[r2SCAN meta-GGA] beta-silver molybdate: largest acousto-optic figure of merit for longitudinal sound = 35.43 10⁻¹⁵ s³/kg, largest Brillouin figure n⁷p²/ρv = 626.6 10⁻⁹ m² s/kg, change of the mean refractive index with pressure = 15.75 10⁻³ per GPa, largest stress-optic coefficient = 41.45 per TPa